Simulation summary

crystal & symmetry & system & method & lowest optical phonon at the zone centre (negative if imaginary) [cm⁻¹] \\
\hline
Rh$_2$PdZn$_3$ & P4/mmm & external pressure of 12 GPa & DFT-HSE06 & 116.0 \\
Ca$_2$Ag$_3$Au & R-3m & - & DFT-PBEsol & 59.23 \\
Sr2Y2AgAuSe6 & Amm2 & - & DFT-HSE06 & 17.85 \\
InSb2Te & P-1 & - & DFT-PBEsol & 35.84 \\